Calculated properties

Calculations on CsKSnF6 (P312) with r²SCAN yield an electron effective mass m* of 0.71 m_e.
With r2SCAN+rVV10, we obtain for ZnC2O4·2H2O (C2/c) an electron effective mass m* of 2.70 m_e.
With r²SCAN, we obtain for KClF<sub>6</sub> (R-3m, #166) (+1.6% biaxial strain in the (11-20) plane, other dimensions held) (remark: doubtful) an electron effective mass m* of 1.85 m_e.
Calculations on K<sub>3</sub>Hg<sub>2</sub>Cl<sub>7</sub> (I4/mmm, #139) with r2SCAN+rVV10 yield an electron effective mass m* of 0.46 m_e.
With r²SCAN, we obtain for alpha-quartz GeO2 (P3121) an electron effective mass m* of 0.42 m_e.
Calculations on Sb<sub>4</sub>TeSe<sub>3</sub>Cl<sub>4</sub> (P3m1, #156) (-2.4% biaxial strain in the (0001) plane) with DFT-LDA yield an electron effective mass m* of 0.19 m_e.
Calculations on RbTlSe (P3m1) with r2SCAN+rVV10 yield an electron effective mass m* of 0.38 m_e.
With r²SCAN, we obtain for zinc-blende SiGe (+1% uniaxial strain along [001]) an electron effective mass m* of 0.27 m_e.
Calculations on Cs<sub>2</sub>LaScCd<sub>2</sub>S<sub>6</sub> (C2/m, #12) (1 + 1 superlattice) with TPSS (remark: doubtful) yield an electron effective mass m* of 1.27 m_e.
Calculations on C10H10N2O2S (Cc) with r2SCAN+rVV10 yield an electron effective mass m* of 3.60 m_e.
Calculations on C<sub>17</sub>H<sub>16</sub>HgO<sub>2</sub>S<sub>2</sub> (P2<sub>1</sub>, #4) with r2SCAN+rVV10 yield an electron effective mass m* of 5.70 m_e.
Calculations on Li4SeO5 (C2/c) with r²SCAN yield an electron effective mass m* of 0.78 m_e.
With r2SCAN+rVV10, we obtain for Ba<sub>2</sub>ThTiS<sub>6</sub> (C2/m, #12) an electron effective mass m* of 0.84 m_e.
Calculations on CsRbCa2Sb2 (P4mm) with r2SCAN+rVV10 yield an electron effective mass m* of 0.72 m_e.
With r²SCAN, we obtain for CaAlB<sub>3</sub>O<sub>7</sub> (Cmme, #67) an electron effective mass m* of 0.97 m_e.
With r2SCAN+U, we obtain for Ba<sub>3</sub>YMo<sub>2</sub>O<sub>9</sub> (C2/m, #12) an electron effective mass m* of 3.90 m_e.